First-principles data

Within r²SCAN, a neutral As vacancy defect in Mn₃As (No. 63) (arsenic-rich environment) is found to have a defect formation energy (no ionic relaxation) of 3.25 eV and a change in net magnetisation of 2.2 μ_B.

A neutral Mn vacancy defect in SrMnSbF (No. 129) (manganese-rich environment) was studied in r²SCAN, where its defect formation energy (no ionic relaxation) equals 2.06 eV.

A neutral Rh vacancy defect in LaRhSi₂ (No. 63) (rhodium-rich environment) was studied in r²SCAN (remark: ends as Si on Rh's site beside a vacancy of Si), where its defect formation energy (no ionic relaxation) equals 3.02 eV and its change in net magnetisation equals 0.0 μ_B.

A neutral Li vacancy defect in 1T-LiVS₂ (lithium-rich environment) was studied in r²SCAN, where its defect formation energy (no ionic relaxation) equals 2.57 eV.

A neutral In vacancy defect in MgInAlSe₄ (No. 82) (indium-rich environment) was studied in r2SCAN+rVV10, where its defect formation energy (no ionic relaxation) equals 5.24 eV.

A neutral Cr vacancy defect in E-Mg₃Cr₂Al₁₈ (chromium-rich environment) was studied in r²SCAN, where its defect formation energy (no ionic relaxation) equals 1.77 eV and its change in net magnetisation equals -2 μ_B.

Within r²SCAN, a neutral Ir vacancy defect in SrCa₆Ir (No. 15) (iridium-rich environment) is found to have a defect formation energy (no ionic relaxation) of 1.43 eV.

Within r²SCAN, a neutral La vacancy defect in La₃Ir₃O₁₁ (No. 201) (La-rich growth, Wyckoff site 4b at x = 0, y = 0, z = 0) is found to have a defect formation energy (no ionic relaxation) of 11.99 eV.

A neutral Zr vacancy in Zr4C2BiP (P-6m2) (site 2h at 1/3 2/3 0.18, Zr-rich) was studied in r²SCAN, where its defect formation energy (no ionic relaxation) equals 4.23 eV and its change in net magnetisation equals 0.0 μ_B.

A neutral N vacancy defect in inverse perovskite Dy₃InN (nitrogen-rich environment) was studied in r²SCAN, where its defect formation energy (no ionic relaxation) equals 5.13 eV.

Within r²SCAN, a neutral Fe vacancy defect in D03 Fe₃Ga (Fe-rich chemical potential, lattice site 8c, frac. coords. [0.25, 0.25, 0.25]) (remark: Another defect let the crystal relax to a form that is 8 meV per atom lower, so the crystal may be unstable, though in a metal so small a gain may come from the sampling of k-points) is found to have a defect formation energy (no ionic relaxation) of 0.93 eV and a change in net magnetisation of -2.4 μ_B.

A neutral O vacancy defect in HTT La₂CuO₄ (O-rich chemical potential, lattice site 4c, frac. coords. [0, 0.5, 0]) was studied in r²SCAN (remark: Another defect let the crystal relax to a form that is 3 meV per atom lower, so the crystal is unstable at 0 K, and these numbers are for the undistorted form), where its defect formation energy (no ionic relaxation) equals 3.78 eV and its change in net magnetisation equals 0.0 μ_B.

Within r²SCAN, a neutral B vacancy defect in B₆C (No. 166) (18h site at (0.11, 0.89, 0.39), B-rich conditions) is found to have a defect formation energy (no ionic relaxation) of 4.42 eV.

A neutral Sc vacancy in Sc2AsSe (P63/mmc) (Sc-rich) was studied in r²SCAN, where its defect formation energy (no ionic relaxation) equals 2.64 eV and its change in net magnetisation equals 0.0 μ_B.

A neutral O vacancy defect in In₂TiO₅ (No. 62) (O-rich chemical potential, lattice site 4c, frac. coords. [0.35, 0.25, 0.5]) was studied in r²SCAN, where its defect formation energy (no ionic relaxation) equals 5.00 eV and its change in net magnetisation equals 0.0 μ_B.

Within r²SCAN, a neutral S vacancy defect in Ag₂PdCr₂S₆ (No. 12) (S-rich chemical potentials, position 8j, (x, y, z) = (0.14, 0.17, 0.32)) is found to have a defect formation energy (no ionic relaxation) of 2.82 eV and a change in net magnetisation of 0.0 μ_B.

A neutral Sb vacancy defect in schafarzikite-type MgSb₂O₄ (antimony-rich environment) was studied in r²SCAN, where its defect formation energy (no ionic relaxation) equals 8.43 eV and its change in net magnetisation equals 1 μ_B.

A neutral Sn vacancy in Zr5ZnSn3 (P63/mcm) (Sn-rich) was studied in r²SCAN, where its defect formation energy (no ionic relaxation) equals 4.18 eV.

A neutral Sc vacancy defect in La₃ScO₆ (No. 36) (scandium-rich environment) was studied in r²SCAN, where its defect formation energy (no ionic relaxation) equals 13.31 eV and its change in net magnetisation equals 1 μ_B.

A neutral Sb vacancy defect in ordered InSb₀.₂₅As₀.₇₅ (No. 215) (antimony-rich environment) was studied in r2SCAN+rVV10, where its defect formation energy (no ionic relaxation) equals 3.26 eV.

A neutral Nb vacancy defect in double perovskite Sr₂DyNbO₆ (niobium-rich environment) was studied in r²SCAN, where its defect formation energy (no ionic relaxation) equals 19.20 eV and its net magnetic moment change without the 4f contribution equals 1 μ_B.

Within r²SCAN, a neutral Sr vacancy defect in Sr₄AlTaO₈ (No. 65) (Sr-rich chemical potentials, position 4j, (x, y, z) = (0, 0.14, 0.5)) is found to have a defect formation energy (no ionic relaxation) of 9.66 eV.

Within r²SCAN, a neutral vanadium vacancy defect in V₂IrB₂ (No. 58) (4g site at (0.32, 0.87, 0), under V-rich conditions) is found to have a defect formation energy (no ionic relaxation) of 3.36 eV and a change in net magnetisation of 0.0 μ_B.

A neutral Ga vacancy defect in Nb₃Ga₂ (No. 127) (gallium-rich environment) was studied in r²SCAN, where its defect formation energy (no ionic relaxation) equals 3.71 eV and its change in net magnetisation equals 0.0 μ_B.

A neutral Al vacancy defect in mullite-type Bi₂Al₄O₉ (Wyckoff position 4e at (0, 0, 0.26), Al-rich limit) was studied in r²SCAN, where its defect formation energy (no ionic relaxation) equals 14.21 eV and its change in net magnetisation equals 1 μ_B.

A neutral Y vacancy defect in YZnGe (No. 194) (Y-rich growth, Wyckoff site 2b at x = 0, y = 0, z = 0.25) was studied in r²SCAN, where its defect formation energy (no ionic relaxation) equals 3.89 eV.

A neutral Ni vacancy defect in ordered NiGe₀.₅Si₀.₅ (No. 11) (Wyckoff position 2e at (0.0, 0.25, 0.3), Ni-rich limit) was studied in r²SCAN, where its defect formation energy (no ionic relaxation) equals 1.90 eV and its change in net magnetisation equals 0.0 μ_B.

A neutral Zn vacancy defect in Pr₂Zn₆Ge₃ (No. 189) (3g site at (0.71, 0, 0.5), under Zn-rich conditions) was studied in r²SCAN, where its defect formation energy (no ionic relaxation) equals 0.63 eV.

Within r²SCAN, a neutral Nb vacancy defect in layered perovskite Sr₂Nb₂O₇ (No. 36) (under Nb-rich growth conditions, 4a site at x = 0, y = 0.34, z = 0.47) is found to have a defect formation energy (no ionic relaxation) of 19.20 eV and a change in net magnetisation of 1 μ_B.

A neutral Zn vacancy defect in Sr₂CdZnO₂Se₂ (No. 156) (zinc-rich environment) was studied in r²SCAN, where its defect formation energy (no ionic relaxation) equals 4.55 eV.

Within r2SCAN+rVV10, a neutral P vacancy defect in Ba₃BiP (No. 62) (phosphorus-rich environment) is found to have a defect formation energy (no ionic relaxation) of 3.35 eV.

A neutral Al vacancy defect in Ca₄Al₂Si₂O₁₁ (No. 5) (aluminum-rich environment) was studied in r²SCAN, where its defect formation energy (no ionic relaxation) equals 14.32 eV and its change in net magnetisation equals 1 μ_B.